Co2Pd (Pnma) was studied in r2SCAN, where its electronic DOS at the Fermi energy equals 0.58 per eV per atom.